{"compound": "TiTaCo2Ge2", "space_group": "#99", "system": "keeping the TiTaV2Ge2 lattice", "method": "DFT (PBEsol)", "wavenumber of the lowest-lying optical phonon at the Brillouin zone centre (negative if imaginary) [1/cm]": 75.54}
{"compound": "Ag2CdVS2Te2", "space_group": "#42", "method": "HSE06 hybrid DFT", "wavenumber of the lowest-lying optical phonon at the Brillouin zone centre (negative if imaginary) [1/cm]": 35.81}
{"compound": "TlScCdF6", "space_group": "#149", "system": "keeping the CsScCdF6 lattice", "method": "DFT (PBEsol)", "wavenumber of the lowest-lying optical phonon at the Brillouin zone centre (negative if imaginary) [1/cm]": 13.28}
{"compound": "VMoF6", "space_group": "#148", "method": "PET-OMat-S (machine-learned potential)", "wavenumber of the lowest-lying optical phonon at the Brillouin zone centre (negative if imaginary) [1/cm]": 100.5}